DFT results

TASK predicts that Rb₂ScSbTe₄ (P2/m, No. 10) has a theoretical band gap of 1.80 eV.
HSE06 gives CaInIrO₆ (P3̄1c, No. 163) a theoretical band gap of 0.00 eV.
HSE06 predicts that LaRh₂O₆ (P3̄1m, No. 162) (under biaxial strain of -2.4% in the (101̄0) plane) has a theoretical band gap of 0.00 eV.
HSE06 predicts that Sr₂ZnBiSb (Cmc2₁, No. 36) has a theoretical band gap of 0.70 eV.
PBEsol+DMFT gives Co2Pt4AuCu (P4mm) a theoretical band gap of 0.00 eV.
HISS predicts that ordered Ti₀.₈Zr₀.₂ (I4/m, No. 87) has a theoretical band gap of 0.00 eV.
evGW0@r2SCAN predicts that CaAu₂GeS₄ (I222, No. 23) has a theoretical band gap of 2.45 eV.
HSE06 predicts that TiFe₃Si₂ (P3̄m1, No. 164) has a theoretical band gap of 1.23 eV.
r2SCAN+rVV10 gives CdTl₂GePo₄ (I4̄2m, No. 121) a theoretical band gap of 0.00 eV.
r2SCAN predicts that Ba₃Ir₂O₇ (I4/mmm, No. 139) has a theoretical band gap of 0.00 eV.
HSE06 gives YBr (R3̄m, No. 166) a theoretical band gap of 0.75 eV.
r2SCAN gives Rb3CdH5 (I4/mcm) a theoretical band gap of 3.58 eV.
HSE06 predicts that SrRuSn₃ (I4mm, No. 107) has a theoretical band gap of 0.00 eV.
r2SCAN gives MgTaGe (P4/nmm, No. 129) a theoretical band gap of 0.00 eV.
r2SCAN gives Sc2AsTe (R3m) a theoretical band gap of 0.00 eV.
HSE06 gives SrCrO4 (P21/c) a theoretical band gap of 4.28 eV. In the lab, it shows a band gap of 2.44 eV.
HSE06 gives C₄H₃CuI₂N₂ (P2₁/c, No. 14) a theoretical band gap of 1.88 eV.
r2SCAN predicts that Zr4ZnAs (P4/mcc) has a theoretical band gap of 0.00 eV.
AM05 predicts that CaIrO3-type MgSiO₃ (under uniaxial strain of +1% in the [010] direction) has a theoretical band gap of 4.86 eV. When unstrained MgSiO3 (enstatite, Pbca) is measured, the band gap is 8.8 eV (300 K, normal-incidence specular reflectance).
r2SCAN predicts that SrMgAg₂In₂ (P3̄m1, No. 164) (under biaxial strain of +1% in the (0001) plane) has a theoretical band gap of 0.00 eV.
r2SCANh gives Ca₇MgMo₈O₃₂ (I4̄, No. 82) a theoretical band gap of 4.57 eV.
r2SCAN gives Rh₂AuSn₄ (R3̄m, No. 166) a theoretical band gap of 0.00 eV.
HSE06 gives BaSi(PO₄)₂ (C2/m, No. 12) a theoretical band gap of 7.40 eV.
r2SCAN+U+rVV10 predicts that Fe₂InCl₈ (Cm, No. 8) has a theoretical band gap of 0.79 eV.